crystal & symmetry & system & theory & remark & result \\
\hline
Tl$_2$BaSe$_4$ & Cccm & - & r²SCAN & - & density 6.213 g/cm^3; nearest-neighbor distance averaged over all atoms 2.750 angstrom; cell parameter a 6.984 angstrom; unit cell dimension b 11.37 angstrom; c lattice constant 11.61 angstrom; average of the 2 shortest interatomic distances from the Se site 2.698 angstrom \\
magnesium hexafluorogermanate & Fm-3m & constrained to the MgTiF$_6$ lattice & evGW@r²SCAN & - & calculated band gap E$_g$ 12.14 eV \\
MgCa$_2$AsN & P4/mmm & - & r²SCAN & - & small-sphere absorption in water over the 400–700 nm range 4.2 μm²/μm³; small-sphere absorption in water over the 700–1350 nm range 1.9 μm²/μm³ \\
2D heterostructure zirconium diselenide/PtTeS & - & - & r²SCAN+rVV10 with HSE06 band edges & this method failed a lab check: barrier for holes & barrier height for holes going from PtTeS to ZrSe$_2$ -0.442 eV \\
hexagonal Ta$_4$AlC$_3$ (0001)/hexagonal aluminum nitride (0001)A junction & - & - & r²SCAN+rVV10 & - & d$_{min}$ (film–substrate) 2.08 angstrom; interface dipole Δ -0.0195 eV \\
ZnNiBa$_4$ & P4/mmm & - & GGA-PBEsol & - & mean atomic volume 36.9 Å³/atom \\
anti-CdI2-type dititanium monoxide & - & -3% [1-100] uniaxial strain & PBEsol+DMFT & - & maximum PM-phase persistent d-shell moment 0.073 μ_B; maximum short-time (τ = 0) d-shell moment 1.575 μ_B; QP mass enhancement 1.219 \\
Al$_2$NiLa & Cmcm & - & r²SCAN & - & CIELAB lightness L* 78; a* 1; yellowness (b*) 2; colour coordinate C* (CIELAB) 3 \\
SnHfS$_2$Te$_2$ & P3m1 & $\mathrm{V_{Te}}^{0}$ (site 2 of 4), 36-atom host supercell & optB88-vdW & - & electronic DOS in a window of about ±0.4 eV centered on the Fermi energy 0.403 states/eV per atom \\
Zr$_2$ScAl & Pmm2 & - & optB88-vdW & doubtful: it includes the strain energy of another functional's geometry & heat of formation -0.22 eV/atom \\
strontium metasilicate & P2$_1$2$_1$2$_1$ & - & r²SCAN & - & electric field gradient V$_{zz}$ at Sr 6.16 ×10²¹ V/m²; asymmetry parameter η of the Sr EFG tensor 0.28; magnitude of the Sr quadrupole coupling constant 45.4 MHz; highest Sr NQR frequency 7.52 MHz; electric field gradient V$_{zz}$ at Si -4.62 ×10²¹ V/m²; asymmetry parameter η of the Si EFG tensor 0.82 \\
TlRb$_2$Cs$_3$Br$_6$ & C2/m & - & r²SCAN+rVV10 & - & modulus of rigidity 6.3 GPa; Young's modulus (Y) 16.7 GPa; Poisson's ratio (μ) 0.32; density 4.07 g/cm^3; K 15.7 GPa; elastic anisotropy (universal index) 6.0 \\